Calculated properties

* PbCo3(CO3)4 in R32, rhombohedral: r2SCAN+U spontaneous magnetization 0.16 T
* MgAl2TeS6 in C2/c: DFT-r2SCAN calculated direct gap Eg^dir 1.90 eV, bandgap calculated with spin–orbit coupling (SOC) 1.74 eV